DFT results

We ran r²SCAN on antiperovskite K3OI (at a pressure of 2 GPa) and found that its harmonic average of the effective mass of holes over crystal directions is 1.326 m0. When Tb5Ga3 (I4/mcm, no. 140) is calculated with r²SCAN, the E_f is -0.59 eV/atom. We ran GGA-PBEsol on SiPt (Pmma, no. 51) and found that its density is 13.00 g cm⁻³, its average nearest-neighbor distance is 2.531 Å, its a is 4.718 Å, its unit cell dimension b is 2.829 Å, its c-axis lattice parameter is 4.272 Å and its mean distance d_avg of the 12 nearest atoms from the Si site is 2.744 Å. In experiments on SiPt (MnP type, Pnma), the density is 12.394 g/cm³ (X-ray density). When TiRu2 (I4/mcm, no. 140) is calculated with SevenNet-l3i5 (machine-learned potential), the mean atomic volume is 15.1 Å³ per atom. When DyTaRh6 (Fm-3m) is calculated with r²SCAN (remark: 4f moments left out), the net magnetization is 0.00 μB per atom. We ran optB88-vdW on Re2WMoTe8 (Pm, no. 6) and found that its mean atomic volume is 27.2 Å³ per atom. When cubic Li2S (-2% strain applied along the [111] axis) is calculated with GW (G0W0@PBE), the calculated energy gap is 5.02 eV. We ran r²SCAN+D4 on LaAlGeI2 (R3m, no. 160) and found that its exfoliation energy is 13.0 meV/Å². When CsCl-type NiGa is calculated with r²SCAN, the elastic stiffness constant C44 is 97.72 GPa, the polarization-averaged intraband plasma energy is 7.402 eV, the direction-averaged ρλ is 7.071 10⁻¹⁶ Ω m² and the Poisson's ratio from the Hill-averaged bulk and shear moduli is 0.372. We ran HSE on LiAuAs2I8 (C2, no. 5) and found that its calculated minimum direct energy gap is 2.17 eV. We ran r²SCAN on Nb6IrAs (Pm-3, no. 200) and found that its density is 10.06 g cm⁻³, its E_hull (compound itself excluded from the hull) is 102 meV per atom, its cohesion energy is 6.47 eV/atom and its density of states at the Fermi level is 0.92 per eV per atom. We ran GGA-PBE on SrMgS2 (R-3m, no. 166) and found that its frequency of the lowest Γ-point optical mode (negative values denote imaginary frequencies) is 128.7 cm^-1 and its average high-frequency dielectric constant is 5.188. When UPd2Ga (Pnma, no. 62) is calculated with r²SCAN, the maximum magnetic moment on an individual atom is 2.46 μ_B, the magnetisation μ_0M is 0.00 T, the absolute spin polarisation at the Fermi level is 0.0 % and the energetic preference for ferromagnetism over the lowest-lying alternative ordering is -10 meV per magnetic atom. We ran r²SCAN on NaBF4 (Pnma, no. 62) and found that its high-frequency dielectric constant ε_∞ is 1.78, its min. optical phonon freq. is -35 cm^-1 and its frequency of the highest optical mode at the Γ point (LO–TO splitting included) is 1190 cm^-1. We ran r²SCAN+D4 on 2H-MoSe2 and found that its exfoliation energy is 19.7 meV/Å². We ran PET-OMAD-S (machine-learned potential) on MgAl2GeN4 (I-4, no. 82) and found that its bulk elastic modulus is 176 GPa.